{"formula": "RhPd3", "sg": "I4/mmm, #139", "xc": "r2SCAN", "mean Bader effective charge QB of Rh [e]": 0.13, "mean Bader effective charge QB of Pd [e]": -0.04}
{"formula": "GeSi7As6", "sg": "C2/m", "case": "(201) surface", "xc": "r2SCAN", "electron work function [eV]": 5.08}
{"formula": "CaBiBS4", "sg": "C2/m, #12", "xc": "r²SCAN+rVV10", "nearest-neighbour bond length d(B–S) [Å]": 1.80, "nearest-neighbour bond length d(Bi–S) [Å]": 2.55, "nearest-neighbour bond length d(Ca–S) [Å]": 2.76}
{"formula": "AgCr2Te4", "sg": "Fd-3m, #227", "xc": "r2SCAN", "formation enthalpy [eV/atom]": -0.38}
{"formula": "Hg2TeS", "sg": "R3m", "xc": "r²SCAN+rVV10", "compression modulus [GPa]": 47}
{"formula": "AuSbTe", "sg": "C2/c, #15", "xc": "r²SCAN+rVV10", "effective mass of electrons at an angle of 11° to the normal of the (100) plane [m0]": 0.14, "electron effective mass along b [m0]": 0.45, "electron effective mass in a direction tilted 11 degrees from the c axis [m0]": 0.53}
{"formula": "Pb3SnCd2Te6", "sg": "P-3m1, #164", "case": "P-3m1 ordering, 0% unlike pairs", "xc": "PBEsol", "formation enthalpy [eV/atom]": -0.32}
{"formula": "Ba2YSn2F11", "sg": "P32", "xc": "r2SCAN", "hull distance [meV/atom]": 74, "atomization energy per atom [eV/atom]": 5.08, "theoretical density [g cm⁻³]": 4.93, "DFT+SOC formation energy [eV/atom]": -3.548}
{"formula": "NiTeO4", "sg": "Imma, #74", "xc": "r²SCAN+U", "elastic modulus c11 [GPa]": 104, "elastic modulus c12 [GPa]": 31.1, "elastic modulus c13 [GPa]": 58.5, "elastic modulus c22 [GPa]": 279, "elastic modulus c23 [GPa]": 60.4, "elastic modulus c33 [GPa]": 120}
{"formula": "MgGaAlTe3Se", "sg": "P1, #1", "case": "at T = 600 K", "xc": "r²SCAN+rVV10", "a-axis lattice thermal conductivity of a single 100 nm grain [W/m-K]": 1.5, "phonon thermal conductivity in the b direction inside one 100 nm grain [W/m-K]": 1.5, "phonon thermal conductivity in the c direction inside one 100 nm grain [W/m-K]": 1.9}
{"formula": "Ti2Fe2RuIrGa2", "sg": "P-4m2", "xc": "r2SCAN", "net spin magnetic moment including spin–orbit interaction [μB per formula unit]": 0.55}
{"formula": "MnRhPtAl", "sg": "F-43m", "xc": "WC", "electronic DOS in a window of about ±0.2 eV centered on the Fermi energy [states/eV per atom]": 0.513, "average electron speed at the Fermi level [10⁵ m/s]": 4.376, "spin polarization ratio near the Fermi energy [%]": -17.35, "largest local magnetic moment (spin contribution) [μ_B]": 3.560}